DFT results

compound & symmetry & method & remark & result \\
\hline
Rb$_3$TaO$_8$ & I-42m, #121 & LDA & - & unit cell volume (Z = 2) 367.5 Å³; volume per atom 15.31 Å³ \\
GdPtPO & P4/nmm, #129 & SevenNet-0 (machine-learned potential) & doubtful: it relaxed to a cell whose proportions differ from the given one's by over 8% & unit cell volume (Z = 2) 139.2 Å³ \\
cinnabar-type cadmium telluride & P3$_1$21, #152 & PBE+D3(BJ) & - & unit cell volume (Z = 3) 181.7 Å³ \\
ScPdIn2 & C2/m & PBEsol & doubtful: it relaxed to a cell whose proportions differ from the given one's by over 8% & unit cell volume (Z = 4) 315.3 Å³ \\
silica & I-4, #82 & MACE-MPA-0 (machine-learned potential) & doubtful & unit cell volume (24 atoms) 397.3 Å³ \\
TiRhAuSn & F-43m, #216 & r2SCAN & - & unit cell volume (16 atoms) 271.3 Å³ \\
Al3TaW3N8 & Cmcm & r2SCAN & - & unit cell volume (60 atoms) 577.2 Å³; volume per atom 9.620 Å³ \\
CaC2-type lutetium dicarbide & - & r2SCAN+D3 & - & unit cell volume 75.24 Å³; number of formula units Z 2 \\